Computed values

With GGA-PBEsol, we obtain for rhombohedral TaAl5 (space group R-3c) a cell volume (hexagonal axes, Z = 6) of 577.6 Å³. With DFT-LDA, we obtain for AlB2-type ZrB2 a cell volume (3 atoms) of 29.69 Å³. Calculations on monoclinic Pb2PtS6 (space group C2/m) with rev-vdW-DF2 yield a cell volume of 385.9 Å³ and a number of formula units Z of 2. Calculations on monoclinic Pd2In (space group C2/m) with r²SCAN yield a cell volume (12 atoms) of 197.9 Å³. With SevenNet-l3i5 (machine-learned potential), we obtain for tetragonal CoNi2Cu (space group I4/mmm) a cell volume of 87.78 Å³ and a number of formula units Z of 2. Calculations on C12H14N4O6Zn (space group P-1) with r2SCAN+D3(BJ) yield a cell volume of 344.7 Å³ and a number of formula units Z of 1. Calculations on cubic AgAl7 (space group Fm-3m) with GGA-PBEsol yield a cell volume of 518.3 Å³ and a number of atoms in the cell of 32. With CHGNet 0.3.0 (machine-learned potential), we obtain for tetragonal CdZnSe2 (space group P-4m2) a cell volume (4 atoms) of 106.3 Å³ and a volume per atom of 26.58 Å³. With MS-B86bl, we obtain for tetragonal SrCa2LaIr (space group P4/mmm) a cell volume (5 atoms) of 190.3 Å³ and a volume per atom of 38.07 Å³. Calculations on WC-type NbN with GGA-PBE yield a cell volume (2 atoms) of 21.86 Å³. Calculations on cubic ScCoRhSn (space group F-43m) with r²SCAN yield a cell volume (Z = 4) of 254.4 Å³ and a volume per atom of 15.90 Å³. With GGA-PBEsol, we obtain for cubic KAgWCl6 (space group F-43m) a cell volume of 856.0 Å³ and a number of atoms in the cell of 36. Calculations on monoclinic InScSi2O7 (space group C2) with GGA-PBE yield a cell volume (Z = 2) of 266.4 Å³. With MACE-MPA-0 (machine-learned potential), we obtain for monoclinic Ag2HgGeS2Te2 (space group C2) a cell volume (Z = 2) of 452.8 Å³. With r²SCAN, we obtain for WIr4 (space group I4/m) a cell volume of 145.6 Å³, a number of atoms in the cell of 10 and a volume per atom of 14.56 Å³. Calculations on hexagonal InAl2C (space group P6_3/mmc) with r²SCAN yield a cell volume (Z = 2) of 117.9 Å³. With r²SCAN, we obtain for tetragonal Cu2TiAl (space group I4/mmm) a cell volume of 216.0 Å³ and a number of formula units Z of 4. With GGA-PBEsol, we obtain for rhombohedral LaYS2 (space group R3m) a cell volume (hexagonal axes) of 271.8 Å³ and a number of atoms in the cell of 12. Calculations on monoclinic TlBa2I5 (space group Cc) with GGA-PBE yield a cell volume of 1798 Å³ and a number of formula units Z of 4. With optPBE-vdW, we obtain for tetragonal CsNiC2N2Br (space group I4/mmm) a cell volume (28 atoms) of 596.6 Å³. With DFT-LDA, we obtain for rhombohedral InGaNAs (space group R3m) a cell volume (hexagonal axes) of 218.6 Å³, a number of formula units Z of 3 and a volume per atom of 18.22 Å³. With DFT-LDA, we obtain for trigonal Zr2S2SeTe (space group P3m1) a cell volume of 139.5 Å³ and a number of formula units Z of 1. With GGA-PBEsol, we obtain for CaZnPH (space group P63mc) a cell volume of 129.4 Å³, a number of atoms in the cell of 8 and a volume per atom of 16.18 Å³. Calculations on BAs (space group R3m) with HSE06+D3 yield a cell volume (hexagonal axes, Z = 15) of 394.8 Å³ and a volume per atom of 13.16 Å³. Calculations on Al7P4Sb3 (space group R3) with HSE yield a cell volume (hexagonal axes) of 1001 Å³ and a number of atoms in the cell of 42. With r2SCAN+rVV10, we obtain for orthorhombic Zr2Sn3Te2 (space group Cmcm) a cell volume (28 atoms) of 703.1 Å³. With PBE+D3(BJ), we obtain for zincite (ZnO) a cell volume (4 atoms) of 48.24 Å³. With GGA-PBEsol, we obtain for trigonal PdNi3Si2 (space group P-3m1) a cell volume of 69.10 Å³, a number of atoms in the cell of 6 and a volume per atom of 11.52 Å³. Calculations on orthorhombic KTe3 (space group Cmcm) with GGA-PBE yield a cell volume of 621.4 Å³ and a number of atoms in the cell of 16. Calculations on monoclinic CdSiO3 with optB88-vdW yield a cell volume of 777.0 Å³ and a number of atoms in the cell of 60. Calculations on Li2GeO3 (space group C2) with r²SCAN yield a cell volume of 250.1 Å³, a number of formula units Z of 4 and a volume per atom of 10.42 Å³. Calculations on CaLaAg2O4 (space group P4/mmm) with r²SCAN yield a cell volume (Z = 1) of 115.3 Å³.